DFT results

Within HSE06, CsFrSe2 [R3m, #160] is found to have a calculated direct band gap of 2.80 eV. Within optB88-vdW, fluorite CdF2 [Fm-3m] (on the lattice of HgF2) is found to have a Poisson's ratio (Hill) of 0.348, a polycrystalline longitudinal sound velocity of 4.277 km/s, a S-wave velocity of the polycrystalline material of 2.065 km/s and a θD^el of 281.9 K. Experimentally, unstrained CdF2 (Fm-3m) has a Debye temperature of 328 K. Experimentally, unstrained CdF2 (fluorite, Fm-3m) has a Poisson's ratio of 0.36 (295 K, Hill average of single-crystal constants, ultrasonic pulse), a longitudinal speed of sound of 4.829 km/s (295 K, Hill average of single-crystal constants, ultrasonic pulse) and a transverse speed of sound of 2.26 km/s (295 K, Hill average of single-crystal constants, ultrasonic pulse). Within r²SCAN, Ti4V2CN [P-3m1] (on the lattice of Ti4Al2CN) is found to have a D(E) averaged from about 0.2 eV below to about 0.2 eV above EF of 1.108 states/eV per atom. Within r²SCAN, SnCaRb2F6 [R-3, #148] is found to have a ρ of 3.93 g/cm3, an energy relative to competing phases of 83 meV/atom and a cohesive energy of 4.34 eV/atom. TlOBr [Pmmn, #59] was studied in r2SCAN+rVV10, where its average volume per atom equals 22.9 Å^3/atom. Ta2Ti3N6 [C2/m, #12] was studied in r²SCAN, where its ρ equals 8.53 g/cm3, its cohesive energy equals 6.96 eV/atom and its N(EF) equals 0.33 per eV per atom. V3Zr [Fm-3m, #225] was studied in r²SCAN, where its calculated band gap equals 0.00 eV. Within anisotropic Eliashberg theory in PBEsol, ordered SrSn0.25Si0.75 [Pmm2, #25] is found to have a superconducting transition temperature from anisotropic Eliashberg theory of 0.0 K. zinc-blende boron nitride ((001) in-plane biaxial strain of +2%) was studied in PBEsol, where its ρ equals 3.407 g/cm3, its mean NN distance equals 1.578 Å, its minimum first-shell distance around B equals 1.578 Å, its longest B bond length in the first coordination shell equals 1.578 Å and its lattice strain Δd/d0 of the (001) planes equals -0.930 %. As measured, unstrained BN (cubic, zincblende, F-43m) has a density of 3.48 g/cm³ (theoretical density). Within G0W0 with spin-orbit coupling, HfLiRbSe3 [Cmcm, #63] is found to have a calculated band gap of 2.29 eV. Within PBEsol, 2H-silver aluminate is found to have a lowest optical phonon frequency at Γ (imaginary shown as negative) of 48.55 cm^-1, an average lattice thermal conductivity at room temperature of 41.90 W/m-K, a basal-plane (⊥ c) lattice thermal conductivity at room temperature of 45.50 W/m-K, a lattice thermal conductivity parallel to c (300 K) of 34.71 W/m-K and an orientation-averaged phonon thermal conductivity at room temperature for isotopically pure material of 42.44 W/m-K. NbHfC2 [P4/mmm, #123] was studied in PET-OMAD-S (machine-learned potential), where its average volume per atom equals 11.6 Å^3/atom.